Computed values

PBEsol+U run on lanthanum vanadium oxide (LaV2O6) in C2/m finished: largest atomic spin magnetic moment = 0.616 μB